Simulation summary

DFT (r2SCAN) predicts that wurtzite ZnO (P63mc) has a volume of the unit cell of 47.51 Å³ and a number of formula units Z of 2.

PBE+D3(BJ) predicts that trigonal Ga4Se3S (P3m1) has a cell volume (8 atoms) of 190.8 Å³.

DFT-PBEsol predicts that monoclinic Zr6C5O (C2/m) has a unit cell volume (24 atoms) of 302.3 Å³.

DFT (r2SCAN) predicts that tetragonal MgMnCoPt (P-42m) has a unit cell volume of 226.3 Å³, a number of formula units Z of 4 and a volume per atom of 14.14 Å³.

DFT (r2SCAN) gives cubic BaSrHfTiO6 (F-43m) a conventional cell volume of 530.5 Å³ and a number of formula units Z of 4.

DFT (r2SCAN) predicts that orthorhombic MgTaCu2 (Pmmm) has a unit cell volume of 59.50 Å³, a number of formula units Z of 1 and a volume per atom of 14.87 Å³.

SCAN predicts that cubic Pt7Pb (Fm-3m) has a conventional cell volume (32 atoms) of 502.7 Å³.

OFR2 gives tetragonal Fe2Co3 (I4/mmm) a unit cell volume (Z = 2) of 110.1 Å³.

DFT-PBEsol gives orthorhombic VTa2NbC4 (Cmmm) a conventional cell volume (Z = 2) of 167.6 Å³.

r²SCANh gives monoclinic Lu3Ta2O9(OH) (Pc) a conventional cell volume (Z = 2) of 368.0 Å³.

DFT (r2SCAN) gives Ta3Nb2VAs3P3 (C2) a unit cell volume of 391.1 Å³ and a number of atoms in the cell of 24.

PET-OMat-S (machine-learned potential) gives chalcopyrite CGSe (I-42d) a volume of the unit cell of 361.9 Å³ and a number of atoms in the cell of 16.